DFT results

C22H12S4 in P-1 by PET-MAD-S 1.6+D3(BJ) (machine-learned potential) (remark: doubtful: it relaxed to a cell whose proportions differ from the given one's by over 8%) → cell volume 823.3 Å³, number of atoms in the cell 76, volume per atom 10.83 Å³
HfPtS4 in P1 by r2SCAN+D3(BJ) → cell volume 496.9 Å³, number of atoms in the cell 24, volume per atom 20.70 Å³
V3Mo3Si2 in R32 by GGA-PBEsol → cell volume (hexagonal axes) 321.7 Å³, number of atoms in the cell 24
AgAuSrO2 in C2/c by MACE-MPA-0 (machine-learned potential) → cell volume 355.3 Å³, number of atoms in the cell 20
MgZnGa4N4F4 in F-43m by SevenNet-0 (machine-learned potential) → cell volume 697.2 Å³, number of formula units Z 4, volume per atom 12.45 Å³
iseite (Mn2Mo3O8) by r²SCAN → cell volume (26 atoms) 296.1 Å³
RbAg2Se2 in Cm by r²SCAN → cell volume 567.8 Å³, number of atoms in the cell 20
orthorhombic lanthanum indium oxide in Pnma by SCAN → cell volume (20 atoms) 279.6 Å³
Hf5Zr3Pt2Cu2 in Cm by r²SCAN → cell volume 461.1 Å³, number of atoms in the cell 24
β-cristobalite silicon dioxide in I-42d by GGA-PBE → cell volume 187.7 Å³, number of atoms in the cell 12
Cu2GaAlTe4 in I-42m by r2SCAN+rVV10 → cell volume 431.2 Å³, number of formula units Z 2
SrMg3Tl in I4mm by r²SCAN → cell volume (Z = 2) 288.6 Å³, volume per atom 28.86 Å³
Pb5GeSe6 in C2/m by r2SCAN+rVV10 → cell volume (Z = 2) 667.0 Å³, volume per atom 27.79 Å³
V4Cr in I4/m by PET-OMat-S (machine-learned potential) → cell volume (10 atoms) 130.2 Å³
AgCd2AlS4 in Pmn2_1 by r2SCAN+rVV10 → cell volume (Z = 2) 367.8 Å³
Ba2Hg(BO3)2 in Aea2 by r2SCAN0 → cell volume (Z = 4) 766.9 Å³
Sr5Nb4O15 in P-3c1 by HSE06+D3 → cell volume 617.8 Å³, number of atoms in the cell 48
copper monoselenide in F-43m by PET-OMat-S (machine-learned potential) → cell volume 165.7 Å³, number of formula units Z 4
B5PAs2Sb2 in Imm2 by r²SCAN → cell volume 298.6 Å³, number of formula units Z 2
K4CdSbP in R3m by r²SCAN → cell volume (hexagonal axes) 850.3 Å³, number of atoms in the cell 21
BeSnI4 in Cm by HSE06+D3 → cell volume (12 atoms) 433.2 Å³
emplectite (BiCuS2) by r2SCAN+rVV10 → cell volume (Z = 4) 345.4 Å³
Mg2BeCo5B2 in P4/mbm by GGA-PBE → cell volume (Z = 2) 202.4 Å³, volume per atom 10.12 Å³
EuInAlO4 in C2 by PBE+U → cell volume 463.7 Å³, number of formula units Z 4